{"compound": "CdGe(PO4)2", "space_group": "C2/m, monoclinic", "method": "r2SCAN", "number of 3p electrons per phosphorus atom in filled states": 1.1, "centre of gravity of the occupied P 3p states with respect to the top of the valence band [eV]": -5.58, "number of 2p electrons per oxygen atom in filled states": 5.1, "centre of gravity of the occupied O 2p states with respect to the top of the valence band [eV]": -3.30}